DFT results

Crystal	Symmetry	Method	Remark	Result
LiGeSbSe3	P1, No. 1	r²SCAN+rVV10	-	total magnetic moment per formula unit 0.00 μB
LiMn2GaO4	I-42m, No. 121	TASK	not the ground state	net magnetic moment 10.0 μB/formula unit
V4CuAs	P4/mcc	DFT (PBE)	another spin order may be lower	magnetic moment 0.67 μB/formula unit
Mn4FeAl5	P4/m	DFT (r2SCAN)	-	total spin moment per formula unit 0.00 μB
rubidium metatitanate	C2/m, No. 12	DFT (r2SCAN)	-	total magnetic moment 0.00 μB/formula unit
Tc2OsBe3	P63/mmc, No. 194	DFT (r2SCAN)	-	net magnetisation 0.00 μB per formula unit
YNbO3	Pca21, No. 29	r²SCAN+rVV10	-	magnetic moment 0.00 μB/formula unit
Li4(OH)3Cl	P21/m, No. 11	r²SCAN+rVV10	-	net moment m per formula unit 0.00 μB
Co8SiGe	P4/m, No. 83	DFT (LDA)	another spin order may be lower	total magnetic moment per formula unit 8.68 μB
LaEuAg2Cu2Ge4	C222, No. 21	HSEsol	another spin order may be lower	total spin moment 7.04 μB/formula unit
CuSiO3·H2O	R-3, No. 148	optB88-vdW	in its own antiferromagnetic order	net magnetic moment 0.00 μB/formula unit
Pb2(BO3)(IO3)	P3, No. 143	r²SCAN+rVV10	-	magnetic moment per formula unit 0.00 μB